DFT results

When NiO<sub>6</sub>W<sub>2</sub> (P4<sub>2</sub>/mnm) (temperature: 300) is calculated with r²SCAN+U (remark: without scattering by spins), the lattice thermal conductivity in its best direction at 300 K by the Boltzmann equation in r2SCAN+U is 11.70 W/(m K), the mean lattice thermal conductivity with one isotope of each element at 300 K by the Boltzmann equation in r2SCAN+U is 10.77 W/(m K), the lattice thermal conductivity along a at 300 K by the Boltzmann equation in r2SCAN+U is 11.70 W/(m K), the lattice thermal conductivity along b at 300 K by the Boltzmann equation in r2SCAN+U is 11.70 W/(m K) and the lattice thermal conductivity along c at 300 K by the Boltzmann equation in r2SCAN+U is 8.65 W/(m K).
When CdF<sub>6</sub>Fe<sub>2</sub> (P4<sub>2</sub>/mnm) (temperature: 300, grain: 50) is calculated with r²SCAN+U (remark: without scattering by spins), the lattice thermal conductivity in its best direction at 300 K by the Boltzmann equation in r2SCAN+U is 3.69 W/(m K), the mean lattice thermal conductivity with one isotope of each element at 300 K by the Boltzmann equation in r2SCAN+U is 3.39 W/(m K), the lattice thermal conductivity along a at 300 K by the Boltzmann equation in r2SCAN+U is 3.22 W/(m K), the lattice thermal conductivity along b at 300 K by the Boltzmann equation in r2SCAN+U is 3.22 W/(m K) and the lattice thermal conductivity along c at 300 K by the Boltzmann equation in r2SCAN+U is 3.69 W/(m K).
When Cu<sub>2</sub>NiO<sub>5</sub>Si (C2/c) (temperature: 300, grain: 20) is calculated with r²SCAN+U (remark: without scattering by spins), the lattice thermal conductivity in its best direction at 300 K by the Boltzmann equation in r2SCAN+U is 3.81 W/(m K), the mean lattice thermal conductivity with one isotope of each element at 300 K by the Boltzmann equation in r2SCAN+U is 2.66 W/(m K), the lattice thermal conductivity along a at 300 K by the Boltzmann equation in r2SCAN+U is 2.27 W/(m K), the lattice thermal conductivity along b at 300 K by the Boltzmann equation in r2SCAN+U is 1.87 W/(m K) and the lattice thermal conductivity along c at 300 K by the Boltzmann equation in r2SCAN+U is 3.57 W/(m K).
We ran r²SCAN+U on NiO<sub>2</sub>Zn (P4/mmm) (temperature: 300, grain: 20) (remark: without scattering by spins) and found that its lattice thermal conductivity in its best direction at 300 K by the Boltzmann equation in r2SCAN+U is 20.52 W/(m K), its mean lattice thermal conductivity with one isotope of each element at 300 K by the Boltzmann equation in r2SCAN+U is 20.30 W/(m K), its lattice thermal conductivity along a at 300 K by the Boltzmann equation in r2SCAN+U is 20.52 W/(m K), its lattice thermal conductivity along b at 300 K by the Boltzmann equation in r2SCAN+U is 20.52 W/(m K) and its lattice thermal conductivity along c at 300 K by the Boltzmann equation in r2SCAN+U is 18.72 W/(m K).